| compound | symmetry | case | method | result | observed |
|---|---|---|---|---|---|
| orthorhombic CaB$_2$C$_4$ | No. 38 | - | a calculation of effective masses (r²SCAN on HSE06's structure, without spin-orbit coupling) | hole mass in the lightest direction 0.19 mₑ; hole mass in the heaviest direction 0.99 mₑ; holes' distance to the next band at their edge 0.06 eV; electrons' least distance to the next band, among the states near their edge 1.65 eV; holes' least distance to the next band, among the states near their edge 0.00 eV; mean mass of the heavier carrier in r2SCAN 0.31 mₑ | - |
| rhombohedral NiClBr | No. 160 | two-dimensional structure, 1 monolayer | LDA | cleavage energy 0.15 J/m2 | - |
| MnO(OH)2 | P-1 | - | r²SCAN+U | density 3.50 g/cm³ | MnO(OH)2 (amorphous): density = 2.58 g/cm³ |
| monoclinic NaTiO(PO$_4$) | No. 9 | - | r²SCAN | net magnetic moment 0.00 μB/atom | - |